Calculations on La<sub>3</sub>InGe (space group Fmmm) with PBEsol yield a density of states within about 0.4 eV of the Fermi energy of 0.873 states/eV per atom and a largest normal-mode wavenumber at the simulation cell's Brillouin-zone center of 170.6 cm^-1.